formula, symmetry, system, theory, DFT+U+V bandgap E_g (PBEsol functional) [eV]
Ti2VO5, "C2/c, No. 15", element: V, PBEsol+U+V (U and V by linear response), 2.58